Eu2Mn(BO3)2 in C2/m | r2SCAN+U | saturation magnetization: 0.81 T
CoPdPt2 in P4/mmm | r2SCAN | saturation magnetization: 0.63 T | spin polarization at E_F: -51 %
Cs3U3NpS8 in R-3m | r2SCAN+rVV10 | saturation magnetization: 0.29 T | spin polarization at E_F: 100 %
NaMgVCl6 in P-31c | r2SCAN+U | saturation magnetization: 0.11 T
NaLi2HfF8 in I-4 | r2SCAN | saturation magnetization: 0.085 T | spin polarization at E_F: -100 %
Ti6InBi in Pm-3 | r2SCAN | saturation magnetization: 0.54 T | spin polarization at E_F: -7 %
TlGdP2S6 in P2_1 | r2SCAN+rVV10 | saturation magnetization: 0.35 T
KEuHgSb in F-43m | r2SCAN+rVV10 | saturation magnetization: 0.66 T
SrScRuO6 in P312 | r2SCAN | saturation magnetization: 0.091 T | spin polarization at E_F: 100 %
V3O4F2 in Pmn2_1 | r2SCAN+U | saturation magnetization: 0.61 T
BaIn2PaBr8 in P2/m | r2SCAN+rVV10 | saturation magnetization: 0.026 T
Sr6AlIr2O12 in C2/m | r2SCAN | saturation magnetization: 0.12 T | spin polarization at E_F: -100 %